Computed values

When the (101̄) facet of KMnF₄·H₂O (space group C2/c) (terminated by H over HO, from the bulk band edges) is calculated with r2SCAN+U, the surface EA is 4.48 eV. When the (102) facet of BaLa₂MnS₅ (space group I4/mcm) (terminated by La over S, from the bulk band edges) is calculated with HSE06, the surface EA is 3.07 eV.